Simulation summary

| Compound | Symmetry | Case | Theory | Harmonic heat capacity at 298 K by a learned potential [J/(mol K)] |
|---|---|---|---|---|
| BaMgMoO<sub>5</sub> | P-1, triclinic | - | PET-MAD, harmonic, at constant volume, on a structure that the potential relaxed and DFT didn't | 153.6 |
| GaSiO3 | P-31m | - | a learned potential, harmonic, at constant volume, on a structure that the potential relaxed and DFT didn't | 78.0 |
| Cu<sub>8</sub>Sn<sub>3</sub>GeS<sub>12</sub> | P1, triclinic | - | a learned potential, harmonic, at constant volume, without any electrons' part, on a structure that the potential relaxed and DFT didn't | 542 |
| ZnAl3O5 | P21/c | - | PET-MAD, harmonic, at constant volume, on a structure that the potential relaxed and DFT didn't | 152.1 |
| NiSi<sub>2</sub>O<sub>5</sub> | Pbcn, orthorhombic | - | PET-OMat, harmonic, at constant volume, on a structure that the potential relaxed and DFT didn't | 129.6 |
| KHg2F5 | P21/c | element: F | PET-MAD, harmonic, at constant volume, on a structure that the potential relaxed and DFT didn't | 184.8 |